Simulation summary

EuBi3O4Cl4 [Pmm2, #25] by r2SCAN+rVV10 → effective density of valence states at 300 K 1.4e+20 per cm³, distance to the next valence band of its spin 0.03 eV, distance to the valence top of the other spin 0.09 eV
AgAlO2 (silver aluminate) [P6_3/mmc, #194] by r²SCAN → bulk modulus 175 GPa
YPt5As [P4/mmm, #123] by r²SCAN → states at Fermi level with spin-orbit coupling 0.24 per eV per atom
Ti2Mo2Ru (001) [I4/mmm, #139], terminated by half a layer of Ru over Ti by r²SCAN → outer atoms move out from slab middle (Ru) -0.29 Å